Simulation summary

formula; symmetry; system; functional; result
trigonal Al1 H1 Si1 Sr1; P3m1, trigonal; for T = 600 K; DFT (r2SCAN); "lattice thermal conductivity along the a axis 5.2 W/m·K; κ_lat (b axis) 5.2 W/m·K; lattice thermal conductivity along [001] 3.1 W/m·K"
Ca2YOsO6; P21/c; -; hybrid DFT (HSE06); calculated smallest valence-to-conduction band separation at the same k-point 2.62 eV
monoclinic Al1 O6 Sc1 Y2; P2_1/c, monoclinic; -; r2SCAN shifted to the HSE06 gap; "photon energy at which the direct absorption coefficient reaches 1 μm⁻¹ 6.51 eV; calculated energy difference ΔE (absorption onset minus band gap) 0.21 eV; photon energy at which the direct absorption coefficient reaches 10 μm⁻¹ 6.93 eV; 589 nm absorption coefficient due to k-conserving transitions 0.00 per μm; ideal solar conversion efficiency of a 0.5 micron thick PV cell without phonon-assisted absorption 0.0 %"
tetragonal Ni2 Pd1 Zn3; P4/mmm, tetragonal; -; DFT (r2SCAN); "CIELAB lightness 79; color coordinate a* 1; b* value 10; CIELAB chroma 10"